Simulation summary

r²SCAN+rVV10 run on Mg4Te3S (Pmn21), at 300 K finished: 50% thermal conductivity accumulation frequency at 100 nm grain size = 44 1/cm, 90% thermal conductivity accumulation frequency at 100 nm grain size = 80 1/cm
r²SCAN+rVV10 run on orthorhombic Ba2ScInS5 (Cmc21, No. 36), at 600 K finished: 50% thermal conductivity accumulation frequency at 100 nm grain size = 46 1/cm, 90% thermal conductivity accumulation frequency at 100 nm grain size = 131 1/cm
r²SCAN run on trigonal Pr2O2S (P-3m1, No. 164), at 300 K finished: 50% thermal conductivity accumulation frequency at 100 nm grain size = 88 1/cm, 90% thermal conductivity accumulation frequency at 100 nm grain size = 175 1/cm
r²SCAN+U run on HoVO3 (Pnma), at 600 K finished: 50% thermal conductivity accumulation frequency at 100 nm grain size = 71 1/cm, 90% thermal conductivity accumulation frequency at 100 nm grain size = 352 1/cm
r²SCAN run on trigonal Li2GeF6 (P321, No. 150), at 300 K finished: 50% thermal conductivity accumulation frequency at 100 nm grain size = 61 1/cm, 90% thermal conductivity accumulation frequency at 100 nm grain size = 120 1/cm
r²SCAN+U run on triclinic MgNiP2O7 (P-1, No. 2), at 600 K finished: 50% thermal conductivity accumulation frequency at 100 nm grain size = 88 1/cm, 90% thermal conductivity accumulation frequency at 100 nm grain size = 320 1/cm
r²SCAN run on orthorhombic BaY2ZnO5 (Pnma, No. 62), at 600 K finished: 50% thermal conductivity accumulation frequency at 100 nm grain size = 62 1/cm, 90% thermal conductivity accumulation frequency at 100 nm grain size = 282 1/cm
r²SCAN+rVV10 run on trigonal Ba3TeSe2 (P-3m1, No. 164), at 600 K finished: 50% thermal conductivity accumulation frequency at 100 nm grain size = 54 1/cm, 90% thermal conductivity accumulation frequency at 100 nm grain size = 89 1/cm